Task: estimate the DFT-r2SCAN result for Al1 Bi1 C2 Zr4 (space group P-6m2, #187).
Answer: average QTAIM atomic volume of Zr 14.5 Å³, average QTAIM atomic volume of Al 26.6 Å³, average QTAIM atomic volume of C 15.1 Å³ and average QTAIM atomic volume of Bi 29.7 Å³